First-principles data

| compound | space group | system | method | result |
|---|---|---|---|---|
| Nb6AlGaC2 | Amm2 | +3% biaxial strain in the (010) plane | PBEsol | strain energy per atom 20.94 meV atom⁻¹; mean in-plane stress σ_∥ (positive = tensile) 7.054 GPa |
| cubic NbRuFeIn | F-43m, No. 216 | (001)-plane biaxial strain: +3% | HSE06 | strain energy per atom 31.15 meV atom⁻¹; mean in-plane stress σ_∥ (positive = tensile) 10.75 GPa |
| cubic BN | - | (111)-plane biaxial strain: +1% | PET-OMAD-S (machine-learned potential) | strain energy per atom 3.446 meV atom⁻¹; mean in-plane stress σ_∥ (positive = tensile) 9.312 GPa |
| wurtzite CdTe | P63mc, No. 186 | (11-20)-plane biaxial strain: +0.75% | Stillinger-Weber (force field) | strain energy per atom 0.641 meV atom⁻¹; mean in-plane stress σ_∥ (positive = tensile) 0.400 GPa |
| rhombohedral ordered Cd0.75Hg0.25S0.5Se0.5 | R3m, No. 160 | (11-20)-plane biaxial strain: +1.6% | PBEsol | strain energy per atom 3.220 meV atom⁻¹; mean in-plane stress σ_∥ (positive = tensile) 1.322 GPa |
| monoclinic Sr2CaGa2As4 | C2/m, No. 12 | (001)-plane biaxial strain: -3.6% | r²SCAN | strain energy per atom 23.28 meV atom⁻¹; mean in-plane stress σ_∥ (positive = tensile) -4.278 GPa |
| YHf2N3 | P-3m1 | -2% uniaxial strain along [0001] | SevenNet-0 (machine-learned potential) | strain energy per atom 3.393 meV atom⁻¹; σ (uniaxial, tension positive) -4.248 GPa |
| monoclinic wolframite ScNbO4 | - | (001)-plane biaxial strain: +3% | CHGNet 0.3.0 (machine-learned potential) | strain energy per atom 12.81 meV atom⁻¹; mean in-plane stress σ_∥ (positive = tensile) 5.367 GPa |